DFT results

Within r²SCAN+rVV10, Bi2N2Se3 (P-1) is found to have an average volume per atom of 27.9 Å³/atom.
Within r²SCAN, BaAg3Al2 (Cmcm) is found to have a theoretical band-gap energy of 0.00 eV.
Within HSE06, a native oxygen interstitial in K2NiF4-type C2S (I4/mmm) is found to have a (1+/0) level relative to the valence band maximum of 0.29 eV, a (1+/0) level's depth below the conduction band minimum of 5.84 eV, a (0/2−) level relative to the valence band maximum of 3.23 eV and a (0/2−) level's depth below the conduction band minimum of 2.90 eV.
Within HSE06, AgHg2PdF8 (P2/m) is found to have a largest absolute integrated magnetization in any Pd atomic sphere of 0.64 Bohr magnetons.
Within r²SCAN, Ca2BiO2(AsO4) (Cmc21) is found to have a mean Bader charge on calcium atoms of 1.63 e, a mean Bader charge on bismuth atoms of 1.89 e, a mean Bader charge on arsenic atoms of 2.77 e and a mean Bader charge on oxygen atoms of -1.32 e.
Tl2SbOF5 (I4mm) was studied in r²SCAN+rVV10 shifted to the HSE06 gap, where its direct absorption onset at α = 1 μm⁻¹ equals 4.24 eV, its theoretical blueshift of the absorption onset from the bandgap equals 0.00 eV, its direct absorption onset at α = 10 μm⁻¹ equals 4.44 eV, its absorption coefficient at 589 nm from direct transitions equals 0.00 per μm and its ideal solar cell efficiency for a 0.5 μm thick absorber with direct absorption only equals 0.0 %.
Within r²SCAN+rVV10, BiNbSbSe6 (P3m1) is found to have a formation energy of -0.38 eV atom⁻¹.
Within r²SCAN, Ho2Be2GeO7 (P-421m) is found to have a mean Bader charge on holmium atoms of 2.25 e, a mean Bader charge on beryllium atoms of 1.75 e, a mean Bader charge on germanium atoms of 2.49 e and a mean Bader charge on oxygen atoms of -1.50 e.